NpU$_{2}$Tl$_{3}$Se$_{6}$ (C2/m, No. 12), 237Np Mössbauer effect | r²SCAN+rVV10 | Np Mössbauer isomer shift with respect to NpAl$_{2}$ 24 mm/s